Simulation summary

At the PBEsol+DMFT level, Pt₂TiSe₆ (space group No. 164) (6 GPa) shows a coefficient of the T-linear term in the electronic heat capacity of 7.065 mJ/(mol K²).

According to r2SCAN, Fe₆Mn₂Cr (space group No. 12) has an energy above the convex hull of 76 meV per atom, a cohesive energy Ec of 4.14 eV atom⁻¹, a total DOS at the Fermi energy of 0.52 per eV per atom, a Sommerfeld parameter γ from the bare DOS at EF of 11.16 mJ/(mol K²) and a ρ_calc of 7.45 g cm⁻³.

According to PBEsol+DMFT, FeMn₃Nb₄ (space group No. 47) ((010) in-plane biaxial strain of -0.8%) has a coefficient of the T-linear term in the electronic heat capacity of 21.968 mJ/(mol K²).

According to r2SCAN, Sc₂H₃P₃O₉ (space group No. 176) has an isochoric heat capacity CV at T = 50 K of 46 J/(mol K), an isochoric heat capacity CV at T = 100 K of 107 J/(mol K), an isochoric heat capacity CV at T = 200 K of 192 J/(mol K), an isochoric heat capacity CV at T = 298 K of 246 J/(mol K), an isochoric heat capacity CV at T = 600 K of 337 J/(mol K) and an isochoric heat capacity CV at T = 1000 K of 381 J/(mol K).